First-principles data

HSE06+SOC run on AgBiP2S6 (P-1), electrons finished: Seebeck coefficient at 900 K (doping 1e+18 per cm³) = -583 μV/K, Seebeck coefficient at 900 K (doping 1e+19 per cm³) = -386 μV/K, Seebeck coefficient at 900 K (doping 1e+20 per cm³) = -199 μV/K, Seebeck coefficient at 900 K (doping 1e+21 per cm³) = -51 μV/K
r2SCAN meta-GGA run on Sn4In7Sr (P-1, No. 2) finished: mean Bader charge (Sr) = 1.37 e, mean Bader charge (In) = 0.00 e, mean Bader charge (Sn) = -0.34 e
r2SCAN+rVV10 run on non-crystalline SiO2–Al2O3–B2O3–TiO2 (55.7 mol% SiO2, 14.6 mol% Al2O3, 12 mol% B2O3, 17.7 mol% TiO2) (remark: a learned potential made the glass) finished: density = 2.493 g/cm³, Young's modulus = 72.299 GPa, mean coordination of the cations = 3.963, mean bond length = 1.654 Å, formation energy = -2.956 eV/atom
r2SCAN+U shifted to the HSE06 gap run on Ti2Si2O7 (C2/m, No. 12) finished: onset of direct absorption at 1 per μm = 3.26 eV, theoretical onset above band gap = 0.10 eV, onset of direct absorption at 10 per μm = 5.20 eV, direct absorption at 589 nm = 0.00 per μm, efficiency of an ideal solar cell 0.5 μm thick by direct absorption = 1.5 %
r2SCAN meta-GGA run on CdCu2GeTeS3 (Cm, No. 8), neutral point defect V_Te finished: change of the net moment by a vacancy = 0.00 μB
GGA-PBEsol run on MnBaCO3F2 (P6_3/m, No. 176), point defect H_O, on 1 of 18 sublattice sites finished: net spin moment of the cell = 29 μB, largest spin moment on one atom = 4.210 μB
r2SCAN+rVV10 with HSE06 band edges run on Fm-3m Al(110) on F-43m NbFeSb(110) (remark: this method failed a lab check: a barrier's change between two metals on one substrate) finished: electron barrier = 0.514 eV, hole barrier = 0.742 eV
r2SCAN meta-GGA run on Ni12Mn3Si (P4/mmm, No. 123) finished: volume = 11.0 Å³/atom
r2SCAN+rVV10 run on CrTlGeTe3 (P2_1/m, No. 11) finished: states at the Fermi level per eV per atom of its element (Tl 6s) = 0.007, states at the Fermi level per eV per atom of its element (Tl 6p) = 0.041, states at the Fermi level per eV per atom of its element (Cr 3d) = 0.077, states at the Fermi level per eV per atom of its element (Ge 4s) = 0.018, states at the Fermi level per eV per atom of its element (Ge 4p) = 0.020, states at the Fermi level per eV per atom of its element (Te 5s) = 0.004
r2SCAN and r2SCAN+rVV10 run on hexagonal GaTe (P63/mmc) finished: electronic permittivity = 8.43, ionic permittivity = 1.64, refractive index = 2.90, birefringence = 0.414, reflectance below the gap = 0.238, electronic polarisability = 10.3 Å³ per formula unit; vs lab value: GaTe (C2/m): electronic permittivity = 6.2
r2SCAN meta-GGA run on ZnMg8 (I4/mmm, No. 139) finished: nearest neighbours (Mg–Mg) = 3.02 Å, nearest neighbours (Mg–Zn) = 3.06 Å
MACE-MPA-0 (machine-learned potential) run on Al2Au3PdMg4 (C2, No. 5) finished: transverse speed of sound in a polycrystal = 1.946 km/s, elastic Debye temperature = 244.8 K
r2SCAN+rVV10 run on ferric titanate (Fe2TiO5) (C2/c, No. 15), point defect Ni_Fe, on 1 of 8 sublattice sites finished: net spin moment of the cell = 2 μB, largest spin moment on one atom = 3.865 μB
r2SCAN meta-GGA run on Ga3Ge (Fm-3m, No. 225) finished: electrons per atom (filled shells, Ge 4p) = 2.3, band centre from the Fermi level (filled shells, Ge 4p) = -3.73 eV
r2SCAN meta-GGA run on Au2PdO4 (P4/ncc, No. 130) finished: rms displacement along one axis at 0 K (Pd) = 0.031 Å, rms displacement along one axis at 0 K (Au) = 0.027 Å, rms displacement along one axis at 0 K (O) = 0.055 Å
r2SCAN+SOC run on Zn2Sn2As3N (C2), holes (remark: The undoped crystal's own electrons and holes change the coefficient by 10 μV/K or more up to 10¹⁹ per cm³ at 300 K, up to 10²⁰ at 600 K and up to 10²⁰ at 900 K, and the second set's often at heavier doping and lower temperature too. Those values, of which some even have their sign reversed, hang on the gap, and on giving electrons and holes the same relaxation time. r2SCAN usually makes a gap too narrow. HSE06 gives these bands a gap of 0.27 eV) finished: highest power factor over relaxation time (300 K) = 9.7 ×10¹⁰ W/(m K² s), highest power factor over relaxation time (600 K) = 34 ×10¹⁰ W/(m K² s), highest power factor over relaxation time (900 K) = 61 ×10¹⁰ W/(m K² s)
r2SCAN meta-GGA run on Au2Cu4La3 (C2/m, No. 12) finished: theoretical band gap = 0.00 eV
r2SCAN meta-GGA run on ordered Hf2Sn0.5Si0.5 (P4/mcc, No. 124) finished: volume = 20.3 Å³/atom
r2SCAN meta-GGA run on Ag2CaO4 (I4_1/a, No. 88) finished: energy above hull = 0.0 meV/atom, cohesive energy = 3.85 eV/atom, density = 5.99 g/cm³
PET-OMat-S+D3(BJ) (machine-learned potential) run on PtSnS2Se2 (C2/m, No. 12), isolated sheet, 1L finished: cleavage energy = 0.45 J/m2
r2SCAN meta-GGA run on ZnRhNi14 (Amm2, No. 38) finished: mean Bader basin volume (Ni) = 10.7 Å³, mean Bader basin volume (Rh) = 14.3 Å³, mean Bader basin volume (Zn) = 10.1 Å³
r2SCAN with HSE06 band edges run on Ba4B2ON4 (Cmce, No. 64), point defect C_N finished: unpaired electrons (charge +1) = 2, unpaired electrons (charge 0) = 1, unpaired electrons (charge -1) = 0.00
r2SCAN meta-GGA run on Co4NbGe3 (I4/mmm, No. 139) (remark: doubtful: it relaxed to a cell whose proportions differ from the given one's by over 8%) finished: density of states within about 0.2 eV of the Fermi level = 0.282 states/eV per atom, spin polarisation near the Fermi level = 74.24 %, shear modulus (Hill average) = 47.11 GPa, Young's modulus (Hill average) = 130.2 GPa, elastic constant C11 = 258.4 GPa, elastic constant C12 = 129.2 GPa
r2SCAN meta-GGA run on V4Zr3HfC6N2 (Pm, No. 6) finished: energy of formation = -0.99 eV/atom